We ran r²SCAN on ThCu4Zn2 (I4/mmm) and found that its total magnetic moment per formula unit is 0.00 μB. We ran r2SCAN+rVV10 on CoCsCl4 (P-1, triclinic) and found that its magnetic moment is 0.00 μB/formula unit.